Simulation summary

r2SCAN+U run on SrFeSi2O6 (space group C2221) finished: V/N = 14.1 Å³/atom
DFT-PBEsol run on Ba₂Fe₂OSe₂H₂ (space group I4/mmm, tetragonal) finished: V/N = 18.0 Å³/atom
DFT-r2SCAN run on Mn₀.₅Ti₀.₅B (space group Pnma, orthorhombic), disordered solid solution finished: V/N = 9.5 Å³/atom
r2SCAN+D3(BJ) run on ordered Mg₀.₅Hg₀.₂₅Zn₀.₂₅Te (space group R3m, rhombohedral) finished: V/N = 32.3 Å³/atom
DFT-r2SCAN run on Pd₄Pt₅Al₄ (space group I4/m, tetragonal) finished: V/N = 14.6 Å³/atom
r2SCAN+rVV10 run on Cs₂TcBr₄Cl₂ (space group C2/m, monoclinic) finished: V/N = 31.8 Å³/atom
DFT-HSE06 run on Cs2Mg2SbBi (space group P4mm) finished: V/N = 37.8 Å³/atom
r2SCANh run on SrScPO (space group Pmc21) finished: V/N = 23.8 Å³/atom
optB88-vdW run on Al₂CS (space group R3̄m, rhombohedral) finished: V/N = 12.3 Å³/atom
DFT-PBEsol run on Mg₄CuGa (space group I422, tetragonal), +0.8% biaxial strain in the (110) plane finished: V/N = 19.0 Å³/atom
DFT-PBEsol run on PbHgTe₂ (space group C2/m, monoclinic), C2/m order finished: V/N = 30.1 Å³/atom
DFT-r2SCAN run on MgPdZn₂ (space group I4/mmm, tetragonal) finished: V/N = 14.8 Å³/atom